rhombohedral As2BaMg2O8 [No. 148], under 1.5 GPa pressure by PBEsol → lowest optical phonon at the zone centre (negative if imaginary) 83.51 cm⁻¹, mean electronic relative permittivity 3.293, long-wavelength refractive index (mean over directions) 1.815, birefringence (extraordinary less ordinary index) -0.024
SrRuNi [Imma] by HSE06 → lowest optical phonon at the zone centre (negative if imaginary) 51.46 cm⁻¹
tetragonal Cu2MgTa [No. 123] by HSE06 → lowest optical phonon at the zone centre (negative if imaginary) 137.1 cm⁻¹
Bi2O2Se [I4/mmm] by PBEsol → lowest optical phonon at the zone centre (negative if imaginary) 55.48 cm⁻¹
MgSc2Cd [P4/mmm], on the lattice of MgSc2In by PBEsol → lowest optical phonon at the zone centre (negative if imaginary) 119.9 cm⁻¹, resistivity from phonons at 300 K (in the basal plane) 30.69 μΩ cm, resistivity from phonons at 300 K (along c) 33.95 μΩ cm, electron-phonon coupling constant λ 0.349, electrons' mean free path at 300 K 4.257 nm
tetragonal AsLaPt [No. 109] by r2SCAN (remark: doubtful) → lowest optical phonon at the zone centre (negative if imaginary) 37.08 cm⁻¹
Mg2GeSe4 [Fd-3m], at 1.5 GPa by r2SCAN → lowest optical phonon at the zone centre (negative if imaginary) 65.88 cm⁻¹
MgY2Co2 [Immm], at 1.5 GPa by r2SCAN → lowest optical phonon at the zone centre (negative if imaginary) 123.5 cm⁻¹